Simulation summary

When NiAs-type magnesium selenide (MgSe) is calculated with LDA, the lowest zone-center optical phonon frequency (negative if imaginary) is 126.9 cm⁻¹, the mean coefficient of linear thermal expansion at T = 300 K is 15.41 ppm/°C, the in-plane (⊥ c) coefficient of linear thermal expansion at 300 K is 13.88 ppm/°C, the CTE ∥ c at 300 K is 18.47 ppm/°C, the Gruneisen gamma at 300 K is 1.631 and the heat capacity C$_p$ at 300 K is 47.68 J/(mol K). Experiment gives MgSe (rock salt, Fm-3m) a heat capacity of 47.98 J/(mol K) (298 K).
When the (110) surface of MgIrCoAl (F-43m) (4.2 Å film) is calculated with PBEsol+DMFT, the γ is 58.84 mJ/(mol K²).
We ran r2SCAN+rVV10 on CsTlAgCl4 (Cmcm) and found that its ΔE$_{hull}$ is 84 meV atom⁻¹, its cohesive energy E$_c$ is 2.95 eV per atom, its density of states at the Fermi level is 0.38 per eV per atom, its unrenormalised electronic heat capacity coefficient is 6.30 mJ/(mol K²), its D$_{calc}$ is 4.71 g/cm3 and its formation energy with SOC is -1.271 eV per atom.
We ran r2SCAN on TiPt$_4$ (P4/mmm) and found that its ΔE$_{hull}$ is 3 meV atom⁻¹, its cohesive energy E$_c$ is 6.24 eV per atom, its density of states at the Fermi level is 0.45 per eV per atom, its unrenormalised electronic heat capacity coefficient is 5.35 mJ/(mol K²), its D$_{calc}$ is 18.2 g/cm3 and its formation energy with SOC is -0.740 eV per atom.
We ran r2SCAN on La$_6$AgAu (I4/mmm) and found that its ΔE$_{hull}$ is 7 meV atom⁻¹, its cohesive energy E$_c$ is 4.03 eV per atom, its density of states at the Fermi level is 0.92 per eV per atom, its unrenormalised electronic heat capacity coefficient is 17.36 mJ/(mol K²), its D$_{calc}$ is 7.19 g/cm3 and its formation energy with SOC is -0.303 eV per atom.
When Sc$_2$SeS (R3m) is calculated with PET-OMAD-S (machine-learned potential), the standard entropy at 298.15 K is 110.52 J/(mol K).
When Sr4CoIr3O12 (P-1) is calculated with r2SCAN+U, the ΔE$_{hull}$ is 22 meV atom⁻¹, the density of states at the Fermi level is 0.15 per eV per atom, the unrenormalised electronic heat capacity coefficient is 7.2 mJ/(mol K²), the D$_{calc}$ is 7.97 g/cm3 and the formation energy with SOC is -1.977 eV per atom.
We ran r2SCAN on chalcopyrite silver aluminum disulfide (AgAlS2) and found that its mean coefficient of linear thermal expansion at T = 300 K is 6.195 ppm/°C, its Gruneisen gamma at 300 K is 0.766, its heat capacity C$_p$ at 300 K is 87.88 J/(mol K) and its standard entropy at 298.15 K is 124.84 J/(mol K).